## Ta(PO4)2 (Pnma)
r²SCAN results
formation energy relative to the convex hull: 106 meV per atom
E_coh: 5.76 eV/atom
density: 4.09 g/cm3
formation energy per atom including spin-orbit coupling: -2.356 eV/atom

## Ca₃O₁₄Si₄V₂ (C2/c)
r²SCAN+U results
formation energy relative to the convex hull: 44 meV per atom
density: 3.43 g/cm3

## EuIr2P2 (P3221)
r²SCAN results
formation energy relative to the convex hull: 0.0 meV per atom
E_coh: 5.73 eV/atom
density: 10.9 g/cm3
formation energy per atom including spin-orbit coupling: -1.071 eV/atom

## Ga4SnSe7 (Pc)
r²SCAN+rVV10 results
formation energy relative to the convex hull: 0.0 meV per atom
E_coh: 3.54 eV/atom
density: 4.99 g/cm3
formation energy per atom including spin-orbit coupling: -0.661 eV/atom
experiment: density 5.009 g/cm³ (monoclinic, single crystal, X-ray density)

## Sr(BF4)2 (P-3m1)
r²SCAN+rVV10 results
formation energy relative to the convex hull: 42 meV per atom
E_coh: 5.43 eV/atom
density: 3.17 g/cm3

## AuBaNdSSe₂ (Cmcm)
r²SCAN+rVV10 results
remark: 4f levels left out
formation energy relative to the convex hull: 3 meV per atom
density: 7.03 g/cm3
formation energy per atom including spin-orbit coupling: -1.792 eV/atom

## C₁₀H₂₀N₂O₆ (P2₁/c)
r²SCAN+rVV10 results
formation energy relative to the convex hull: 166 meV per atom
E_coh: 4.40 eV/atom
density: 1.37 g/cm3

## Cd₃Mg₂S₄Te (I-4m2)
r²SCAN+rVV10 results
formation energy relative to the convex hull: 51 meV per atom
E_coh: 3.29 eV/atom
density: 4.16 g/cm3
formation energy per atom including spin-orbit coupling: -1.044 eV/atom

## F₆Li₂Pd (P4₂/mnm)
r²SCAN results
formation energy relative to the convex hull: 0.0 meV per atom
E_coh: 3.69 eV/atom
density: 4.06 g/cm3
experiment: density 4 g/cm³ (Na2SnF6 type, pycnometry)

## C20H13ClN2O3S (P-1)
r²SCAN+rVV10 results
formation energy relative to the convex hull: 346 meV per atom
E_coh: 5.22 eV/atom
density: 1.58 g/cm3

## FeGe₂O₇Pr (P2₁/c)
r²SCAN+U results
remark: 4f levels left out
formation energy relative to the convex hull: 0.0 meV per atom
density: 5.37 g/cm3
net magnetic moment excluding 4f moments: 0.00 μB per formula unit

## sodium lutetium sulfide (R-3m)
r²SCAN results
formation energy relative to the convex hull: 0.0 meV per atom
E_coh: 4.93 eV/atom
density: 5.04 g/cm3